Calculated properties

Compound	Space group	System	Theory	Result
(1 0 0) tetragonal HgZnS2 surface	P-4m2, tetragonal	HgS termination above ZnS, from the bulk band edges	r2SCAN	CBM depth below vacuum 5.2 eV
rhombohedral B6Si	R-3m, rhombohedral	-	PBEsol	lowest zone-centre optic mode frequency (negative when imaginary) 186.5 1/cm